DFT results

r²SCAN predicts that the (11-22) surface of trigonal O6RuSrTa in P312 (O-terminated, with SrRuTaO4 beneath) has a surface energy of 0.85 J/m².
r²SCAN predicts that the (01-18) surface of rhombohedral OsPt7Ru8Sc15V in R3m has a surface energy of 2.11 J/m².
HSE06 predicts that the (001) surface of orthorhombic AsBiS3 in Pnma (13.0 Å thick) has a surface energy of 0.11 J/m².
r²SCAN predicts that the (010) surface of orthorhombic Ga2La5Ni in Pbam (terminated by half a plane of LaNi, with La beneath) has a surface energy of 0.89 J/m².
GGA-PBEsol predicts that the (11-20) surface of hexagonal FeSbZr in P63mc (4.3 Å thick) has a surface energy of 1.61 J/m².
r²SCAN predicts that the (10-11) surface of hexagonal Mn4Os3Tc in P-6m2 has a surface energy of 2.64 J/m².
SevenNet-l3i5 (machine-learned potential) gives the (010) surface of monoclinic Se4V3 in C2/m (6.7 Å thick) (remark: not the ground state) a surface energy of 0.66 J/m².
r²SCAN predicts that the (110) surface of B2 MnNi in Pm-3m (MnNi-terminated, with MnNi beneath) has a surface energy of 2.03 J/m².
r2SCAN+rVV10 gives the (101) surface of chalcopyrite Ga0.5Al0.5As in I-42d a surface energy of 1.17 J/m².
r2SCAN+rVV10 gives the (11-20) surface of rhombohedral MgSe in R3m (MgSe-terminated, with MgSe beneath) a surface energy of 0.61 J/m².
r²SCAN gives the (21-30) surface of hexagonal In3Sc3Zr2 in P63/mcm a surface energy of 1.38 J/m².
r²SCAN predicts that the (001) surface of orthorhombic CuDyEuS3 in Pnma (terminated by half a plane of Eu, with S beneath) has a surface energy of 0.78 J/m².
r²SCAN predicts that the (0001) surface of GaAlO2 in R-3m has a surface energy of 0.85 J/m².
r²SCAN predicts that the (103) surface of orthorhombic AsBePSi in I212121 has a surface energy of 1.20 J/m².
r²SCAN predicts that the (313) surface of orthorhombic AlGe2Si3Zr3 in Fdd2 has a surface energy of 1.45 J/m².
r2SCAN+rVV10 predicts that the (210) surface of orthorhombic HILi2O in Pnma has a surface energy of 0.30 J/m².
r²SCAN predicts that the (010) surface of orthorhombic Cu2GaTe3 in Imm2 has a surface energy of 0.38 J/m².
r²SCAN predicts that the (010) surface of triclinic Na2O7S2 in P-1 (O-terminated, with O and Na beneath) has a surface energy of 0.26 J/m².
r²SCAN gives the (111) surface of beta-BMo in Cmcm (B-terminated, with Mo beneath) a surface energy of 2.63 J/m².
r²SCAN predicts that the (100) surface of orthorhombic BeN2Si (BeN2Si-terminated, with BeN2Si beneath) has a surface energy of 2.62 J/m².
r²SCAN predicts that the (150) surface of orthorhombic Ge2Sc in Cmcm has a surface energy of 1.11 J/m².
EAM (force field) gives the (100) surface of MgPt2Ni in I4/mmm (7.8 Å film) a surface energy of 1.59 J/m².
WC predicts that the (11-20) surface of rhombohedral Ga2SeY2 in R-3m (8.2 Å thick) (remark: doubtful: it includes the strain energy of another functional's geometry) has a surface energy of 1.27 J/m².
HSE06 gives the (101) surface of tetragonal B2C2Y in I4/mcm (8.5 Å thick) (remark: doubtful: it includes the strain energy of another functional's geometry) a surface energy of 1.77 J/m².
vdW-DF3-opt1 predicts that the (110) surface of tetragonal Pb4SeSnTe4 in I4mm (12.7 Å thick) (remark: doubtful: it includes the strain energy of another functional's geometry) has a surface energy of 0.26 J/m².
r²SCAN gives the (001) surface of CuNbO3F in P-1 (ending in O over O and Cu) a surface energy of 0.90 J/m².
r²SCAN gives the (20-3) surface of monoclinic Ag16AsIn15S16Se16 in C2 a surface energy of 0.36 J/m².
r2SCAN+D3(BJ)-ATM predicts that the (100) surface of tetragonal CaCuSn in P4/nmm (6.7 Å thick) has a surface energy of 1.04 J/m².
r²SCAN predicts that the (02-21) surface of rhombohedral Ga4La3 in R-3 (remark: perhaps lowered by a distortion) has a surface energy of 0.87 J/m².
r²SCAN gives the (100) surface of orthorhombic Be3GeN4OSi in Imm2 a surface energy of 2.65 J/m².
r²SCAN gives the (111) surface of tetragonal GeMnN2 in I-42d (remark: may be polar) a surface energy of 1.91 J/m².
r²SCAN predicts that the (10-10) surface of hexagonal CuLuSi in P63/mmc (terminated by half a plane of Lu, with CuSi beneath) has a surface energy of 2.07 J/m².